DFT results

Formula & Symmetry & Method & Result \\
\hline
zinc selenate & Pmn2_1 & r2SCAN & average Zn Bader charge 1.47 e; average Se Bader charge 2.98 e; average O Bader charge -1.11 e \\
KPr(SeO4)2 & P2_1/c & r2SCAN & average K Bader charge 0.90 e; average Pr Bader charge 2.37 e; average Se Bader charge 2.97 e; average O Bader charge -1.15 e \\
Ti2WGe2 & P4/mbm & r2SCAN & average Ti Bader charge 1.33 e; average W Bader charge -0.26 e; average Ge Bader charge -1.20 e \\
Rb5KBr6 & C2/m & r²SCAN+rVV10 & average Rb Bader charge 0.84 e; average K Bader charge 0.85 e; average Br Bader charge -0.84 e \\
CsYVBr6 & P312 & r²SCAN+U+rVV10 & average Cs Bader charge 0.88 e; average Y Bader charge 2.10 e; average V Bader charge 1.36 e; average Br Bader charge -0.72 e \\
FrTa(AsO4)2 & C2/m & r2SCAN & average Fr Bader charge 0.94 e; average Ta Bader charge 3.14 e; average As Bader charge 2.87 e; average O Bader charge -1.23 e \\
Li2LaYSe4 & P2/m & r2SCAN & average Li Bader charge 0.91 e; average La Bader charge 1.83 e; average Y Bader charge 1.97 e; average Se Bader charge -1.41 e \\
LaIrPtAl5 & Imm2 & r2SCAN & average La Bader charge 1.57 e; average Ir Bader charge -4.67 e; average Pt Bader charge -4.23 e; average Al Bader charge 1.47 e \\
BaZnSe2 & Pnma & r²SCAN+rVV10 & average Ba Bader charge 1.45 e; average Zn Bader charge 0.80 e; average Se Bader charge -1.13 e \\
HfGa2 & Cmmm & r2SCAN & average Hf Bader charge 1.24 e; average Ga Bader charge -0.62 e \\
SnGe2F6 & C2/c & r²SCAN+rVV10 & average Sn Bader charge 1.66 e; average Ge Bader charge 1.50 e; average F Bader charge -0.78 e \\
Ti8NiAu3 & P4/mmm & r2SCAN & average Ni Bader charge -1.47 e; average Au Bader charge -1.34 e \\
InSn2Br5 & I4/mcm & r²SCAN+rVV10 & average In Bader charge 0.77 e; average Sn Bader charge 1.18 e; average Br Bader charge -0.63 e \\
Ni7P3 & R-3 & r2SCAN & average Ni Bader charge 0.16 e; average P Bader charge -0.38 e \\
Sr5PdPt & P2_1/m & r2SCAN & average Sr Bader charge 0.95 e; average Pd Bader charge -2.29 e; average Pt Bader charge -2.46 e \\
MgSO4·5H2O & P-1 & r²SCAN+rVV10 & average Mg Bader charge 1.78 e; average H Bader charge 0.64 e; average S Bader charge 4.10 e; average O Bader charge -1.36 e \\
BaPdAuIn2 & P4/nmm & r2SCAN & average Ba Bader charge 1.32 e; average Pd Bader charge -0.79 e; average Au Bader charge -1.18 e; average In Bader charge 0.32 e \\
Tl2CuMgCl5 & Cmc2_1 & r²SCAN+rVV10 & average Tl Bader charge 0.75 e; average Cu Bader charge 0.63 e; average Mg Bader charge 1.74 e; average Cl Bader charge -0.77 e \\
CaRh5P2 & Immm & r2SCAN & average Ca Bader charge 1.44 e; average Rh Bader charge -0.26 e; average P Bader charge -0.08 e \\
Fe2ZrGe & Fm-3m & r2SCAN & average Fe Bader charge -0.30 e; average Zr Bader charge 1.25 e; average Ge Bader charge -0.64 e \\
Na2MnTiF8 & Cmmm & r²SCAN+U & average Na Bader charge 0.91 e; average Mn Bader charge 1.65 e; average Ti Bader charge 2.59 e; average F Bader charge -0.76 e \\
PdAs3 & Im-3 & r2SCAN & average Pd Bader charge -0.10 e; average As Bader charge 0.03 e \\
HfPd2Au6 & C2/m & r2SCAN & average Hf Bader charge 1.97 e; average Pd Bader charge -0.20 e; average Au Bader charge -0.26 e \\
Lu2WO6 & P2/c & r2SCAN & average Lu Bader charge 2.26 e; average W Bader charge 3.13 e; average O Bader charge -1.27 e \\